Computed values

- tetragonal InAu2Tb2 in P4/mbm, Au/In site exchange, charge: 0: DFT (r2SCAN) site-exchange energy for two neighboring atoms 1.31 eV